| formula | symmetry | system | functional | result |
|---|---|---|---|---|
| Mg6HgPb2 | P-62m | - | DFT-r2SCAN | reflectance at 450 nm 69 %; reflectance at 550 nm 74 %; reflectance at 633 nm 72 %; reflectance at 650 nm 71 % |
| HfCoNiZn | F-43m | - | DFT-r2SCAN | DOS at E_F with SOC 0.37 per eV per atom; cohesive energy E_c including the spin-orbit interaction 4.53 eV/atom |
| InVSbO6 | C2/c | - | r2SCAN+U | V-site μ_spin magnitude (incl. SOC) 0.81 Bohr magnetons; total spin moment M_spin with spin–orbit coupling (SOC) 1.00 μB per formula unit |
| SrBeGe2O6 | C2/c | - | DFT-r2SCAN | closest Be–O contact distance 1.60 Å; closest Ge–O contact distance 1.71 Å; closest Sr–O contact distance 2.43 Å |
| CuSc3O5 | P21/m, #11 | - | DFT-r2SCAN | crystallographic density D_x 4.12 g cm⁻³; decomposition energy (negative if stable) 121 meV atom⁻¹; cohesive energy E_c 6.53 eV/atom |
| PbAl2S3 | P-3m1, #164 | - | DFT-r2SCAN | crystallographic density D_x 4.36 g cm⁻³; cohesive energy E_c 4.15 eV/atom; density of states at the Fermi level 0.15 per eV per atom |
| LiBa4Pa3S12 | Im-3m, #229 | - | r2SCAN+rVV10 shifted to the HSE06 gap | static refractive index n(0) 2.47; high-frequency dielectric constant 6.12; real part of the complex refractive index at 589 nm 2.73; E_onset (direct absorption, α = 1/μm) 2.70 eV; calculated absorption threshold measured from the band-gap energy 0.02 eV; E_onset (direct absorption, α = 10/μm) 2.76 eV |
| Ba2Cu2PBiO | Cm | - | DFT-r2SCAN | average volume per atom 24.5 A^3/atom |
| Ta8Co2AlGa | P422, #89 | -1% biaxial strain parallel to (001) | DFT-r2SCAN | lattice parameter a 6.176 Å; unit-cell parameter c 5.038 Å; crystallographic density D_x 14.36 g cm⁻³; average distance from each atom to its closest neighbor 2.544 Å; shortest Ga nearest-neighbour distance 2.519 Å; longest Ga bond length in the first coordination shell 2.737 Å |
| KNH2SO3 | Pbcm, #57 | - | DFT-r2SCAN | E_hull 69 meV atom⁻¹; cohesive energy E_c 3.97 eV/atom; crystallographic density D_x 2.23 g cm⁻³ |
| Cs2NaLiSe2 | P-4m2 | - | DFT-PBEsol | bulk elastic modulus 21 GPa |
| LaTi4Se8 | R-3m, #166 | - | DFT-r2SCAN | degree of cancellation of the positive thermal expansivity contribution by negative-γ phonon modes at room temperature (r2SCAN meta-GGA) 0.00 %; α_V/3 at room temperature (r2SCAN, full QHA) 17.1 10⁻⁶/K |